r2SCAN+U run on NiO4U in I41md finished: total spin moment = 0.00 μB/formula unit
DFT (LDA) run on Co11Si5 in Pm-3m (remark: another spin order may be lower) finished: total spin moment = 9.97 μB/formula unit
r2SCAN+rVV10 run on KMgSb in P4/nmm finished: total spin moment = 0.00 μB/formula unit
DFT-r2SCAN run on Bi4CuFe3Te4 in Pm (remark: not the ground state) finished: total spin moment = 8.94 μB per formula unit
DFT-r2SCAN run on IrO8Pt5 in P-4m2 (remark: the magnetic order is undecided) finished: total magnetic moment = 1.00 μB per formula unit
DFT-r2SCAN run on CrHf3N6Zr2 in P2/m (remark: another spin order may be lower) finished: magnetic moment = 2.15 μB/formula unit
DFT-r2SCAN run on NiSiY in P63/mmc finished: magnetic moment = 0.00 μB/formula unit
r2SCAN+rVV10 run on Bi24NbSb7Se48 in P1 (remark: the magnetic order is undecided) finished: magnetic moment = 2.00 μB/formula unit
r2SCAN+rVV10 run on AuCePt in C2/m (remark: the magnetic order is undecided) finished: magnetic moment = 0.00 μB per formula unit
DFT-r2SCAN run on Ba8Nb7O24 in P3m1 (remark: the magnetic order is undecided) finished: net moment = 0.37 μB/formula unit
DFT-r2SCAN run on Ge2MnO7Sc in Cmme finished: total magnetic moment = 0.00 μB per formula unit
DFT-r2SCAN run on Be2Co2Pt in I4/mmm (remark: the magnetic order is undecided) finished: total spin moment per formula unit = 3.11 μB
vdW-DF-cx run on AlCY in Cmcm finished: magnetic moment = 0.00 μB per formula unit
vdW-DF-cx run on Cl2Mg in Pa-3 finished: magnetic moment per formula unit = 0.00 μB
r2SCAN+U run on Ca2MnCr2O8·2H2O in P-1 finished: magnetic moment = 0.00 μB/formula unit
DFT-r2SCAN run on GeNaO4Rh in Pnma finished: magnetic moment = 0.00 μB per formula unit
r2SCAN+rVV10 run on POBrF2 in Pnma finished: total spin moment per formula unit = 0.00 μB
rev-vdW-DF2 run on Y5Co4Cu in P4/mmm (remark: doubtful) finished: net magnetic moment per formula unit = 0.44 μB
DFT-r2SCAN run on TiV3Mn4 in Fmmm (remark: doubtful; another spin order may be lower) finished: total spin moment per formula unit = 0.75 μB
DFT-r2SCAN run on As3K11Nd2 in P-3m1 (remark: 4f moments left out) finished: net magnetic moment = 0.00 μB per formula unit
HSE12s run on CoCu6 in R-3 (remark: another spin order may be lower) finished: total spin moment per formula unit = 2.01 μB
DFT-r2SCAN run on BIn2Pd6 in Fm-3m finished: magnetic moment = 0.00 μB per formula unit
r2SCAN+U run on AlNi15O32Si7Tl in Cm finished: magnetic moment = 0.00 μB per formula unit
DFT-r2SCAN run on FeKS3U in Cmcm finished: total magnetic moment = 1.00 μB per formula unit
DFT-r2SCAN run on Al2CoRh in P4/mmm finished: magnetic moment = 0.37 μB per formula unit
DFT-r2SCAN run on Cs3Rb2Au5 in R-3m finished: magnetic moment = 0.00 μB per formula unit
DFT-r2SCAN run on InNi2Ti2 in P4/mbm finished: magnetic moment = 0.00 μB per formula unit
DFT-PBEsol run on rock-salt HoSb (remark: other calculations of this phase find no net moment) finished: net moment = 3.76 μB per formula unit
DFT-r2SCAN run on BiCl6Lu in R3 finished: net moment = 0.00 μB/formula unit
r2SCAN+rVV10 run on Ca7F8S16Sb8Sr in P1 finished: magnetic moment = 0.00 μB/formula unit
DFT-r2SCAN run on Al2MgP4Si in Cmc21 finished: magnetic moment = 0.00 μB per formula unit
r2SCAN+rVV10 run on Sr6Bi3O in Cmc21 finished: magnetic moment = 0.00 μB/formula unit